First-principles data

| formula | symmetry | system | functional | remark | average electron effective mass [m₀] | experiment |
|---|---|---|---|---|---|---|
| ordered Mg0.125Zn0.875S | I-42m, #121 | - | DFT (r2SCAN) | - | 0.21 | - |
| AuO4PdRb2 | Amm2, #38 | - | DFT (r2SCAN) | - | 5.90 | - |
| HfO2 | Pmn21, #31 | +2.25% shear deformation between [100] and [010] | DFT (PBEsol) | - | 1.08 | - |
| Cl6CsHoMn | P312, #149 | - | r2SCAN+U+rVV10 | - | 6.00 | - |
| ordered WSe0.5STe0.5 | P1, #1 | - | r2SCAN+D3(BJ) | - | 0.52 | - |
| CsS2SeSiTl | C2/m, #12 | - | r2SCAN+rVV10 | - | 1.10 | - |
| AgHgBrF2 | P21/m | - | r2SCAN+rVV10 | - | 0.34 | - |
| C6H16O14 | P-1, #2 | pressurized to 4 GPa | r2SCAN+D3(BJ) | - | 0.68 | - |
| ordered BaMo0.5W0.5O4 | P2/c, #13 | 2:2 superlattice | DFT (PBEsol) | - | 2.13 | - |
| F7GeSc | P21/m, #11 | - | DFT (r2SCAN) | - | 2.40 | - |
| Hf2MgO5 | Cmcm, #63 | - | optB88-vdW | doubtful | 1.60 | - |
| CuMn2Br5 | Cm | - | r2SCAN+U+rVV10 | - | 0.56 | - |
| Na2O4PTl | I-42m, #121 | - | MS1 | - | 0.67 | - |
| CrGa2O8Sb | Cmmm, #65 | - | r2SCAN+U | - | 3.60 | - |
| O3W | Pm-3m, #221 | pressurized to 10 GPa | GLLB-SC | doubtful | 0.35 | O3W (P21/c) at ambient pressure: electron mass = 0.9 m_e (298 K, approximate value) |
| AlBH3NaO10P2 | C2/c, #15 | - | DFT (r2SCAN) | - | 0.51 | - |
| MgSnH6 | R-3 | - | GLLB-SC | - | 0.34 | - |
| C4H8GeO8 | P21/c | - | r2SCAN+rVV10 | - | 6.90 | - |
| BLiSe3 | P-1, #2 | - | DFT (r2SCAN) | - | 0.56 | - |
| Zn2AlCr3S8 | R-3m | - | DFT (r2SCAN) | - | 0.79 | - |
| C2H4O | P21/c, #14 | - | r2SCAN+rVV10 | - | 0.84 | - |
| CsH8N3 | C2221, #20 | - | r2SCAN+rVV10 | - | 0.47 | - |
| BaBrCoO2 | Cmcm, #63 | - | r2SCAN+U | - | 2.10 | - |
| AuSe3SnY | Pnma, #62 | - | r2SCAN+rVV10 | - | 0.44 | - |
| Mn3O10Sr4 | I4/mmm, #139 | - | r2SCAN+U | - | 0.41 | - |
| LaMnO6Po | C2/c, #15 | - | r2SCAN+U | - | 1.50 | - |
| Cr2MgO8Pb | P-3m1, #164 | - | DFT (r2SCAN) | - | 2.00 | - |
| AuBr4Cl2Cs2Cu | I4/mmm, #139 | -1% uniaxial deformation along [100] | DFT (r2SCAN) | doubtful | 0.28 | - |
| AlAs4Na3Sr3 | P63mc, #186 | - | r2SCAN+rVV10 | - | 0.26 | - |
| Zn3Cd3S5Se | P1 | on the lattice of Mg3Zn3S5Se | DFT (r2SCAN) | - | 0.17 | - |
| CoNa2S2 | Ibam, #72 | - | DFT (r2SCAN) | - | 6.10 | - |
| LiNa4O12Pu3 | Im-3m, #229 | - | DFT (r2SCAN) | - | 1.70 | - |